Calculated properties

rubidium thallium copper chloride (RbTlCuCl$_4$) (space group P2$_1$/m, #11) by r2SCAN+U+rVV10 → volume of the unit cell 396.8 Å³, number of formula units Z 2, volume per atom 28.34 Å³
GaZr$_4$Sn$_3$Te$_2$Se$_2$ (space group P$\bar{4}$2m, #111) by DFT (r2SCAN) → unit cell volume (24 atoms) 541.7 Å³
titanium sulfide (Ti$_7$S$_{13}$) (space group P321, #150) by r2SCAN+rVV10 → cell volume V 863.2 Å³, number of formula units Z 2
Au-Ag-In compound Au$_4$Ag$_3$In$_2$ (space group C2/m, #12) by OFR2 → unit-cell volume (18 atoms) 320.8 Å³, volume per atom 17.82 Å³